compound & space group & functional & result \\
\hline
B2 RuAl & Pm$\bar{3}$m, No. 221 & PBEsol+DMFT & electronic heat capacity coefficient γ 4.536 mJ/(mol K²) \\
Ba$_{2}$Au$_{6}$ZnBi & C2/m, No. 12 & DFT (r2SCAN) & energy above hull 121 meV/atom; cohesive energy 3.34 eV/atom; states at Fermi level 0.32 per eV per atom; unenhanced Sommerfeld coefficient 7.6 mJ/(mol K²); density 10.95 g/cm³; formation energy with spin-orbit coupling -0.485 eV/atom \\